Sc3Ni2 (P4/mbm) / r²SCAN / volume of the unit cell 177.6 Å³ / number of formula units Z 2 / volume per atom 17.76 Å³
V2Fe2BiAs (P-4m2) / GGA-PBEsol / volume of the unit cell 90.31 Å³ / number of formula units Z 1
HfVWC2 (R3m) / PET-OMAD-S (machine-learned potential) / volume of the unit cell (hexagonal axes) 176.9 Å³ / number of atoms in the cell 15 / volume per atom 11.79 Å³
CdInIr<sub>2</sub> (No. 123) / AM05 / volume of the unit cell 65.27 Å³ / number of atoms in the cell 4 / volume per atom 16.32 Å³
ordered Rb<sub>0.5</sub>K<sub>1.5</sub>AuSb (No. 6) / r²SCAN+rVV10 / volume of the unit cell (8 atoms) 270.4 Å³
HfTi2VSi4 (Pmmm) / r²SCAN / volume of the unit cell 118.1 Å³ / number of formula units Z 1
Cd<sub>2</sub>SiO<sub>4</sub> (No. 55) / GGA-PBEsol / volume of the unit cell (14 atoms) 150.5 Å³ / volume per atom 10.75 Å³
DyReB3 (P21/m) / GGA-PBE / volume of the unit cell 111.8 Å³ / number of atoms in the cell 10
BiCaSeS (No. 160) / PET-OMat-S (machine-learned potential) / volume of the unit cell (hexagonal axes) 321.4 Å³ / number of formula units Z 3
Ce4Sn3 (I-43d) / r²SCAN+rVV10 / volume of the unit cell (Z = 4) 899.6 Å³
AlGa<sub>3</sub>In<sub>4</sub>Sb<sub>8</sub> (No. 115) / GGA-PBEsol / volume of the unit cell 505.6 Å³ / number of formula units Z 1
CuNiTi<sub>2</sub> (No. 11) / DFT-LDA / volume of the unit cell (8 atoms) 103.9 Å³
CsSb<sub>2</sub>S<sub>4</sub> (No. 2) / GGA-PBE / volume of the unit cell (Z = 2) 446.7 Å³ / volume per atom 31.91 Å³
CuY<sub>2</sub>Ge<sub>2</sub>O<sub>8</sub> (No. 8) / r²SCAN / volume of the unit cell 618.8 Å³ / number of formula units Z 4
Pt<sub>5</sub>GeAs (No. 123) / r²SCAN / volume of the unit cell (7 atoms) 111.9 Å³
In<sub>3</sub>Ni<sub>9</sub>C (No. 123) / MACE-MPA-0 (machine-learned potential) / volume of the unit cell (13 atoms) 163.1 Å³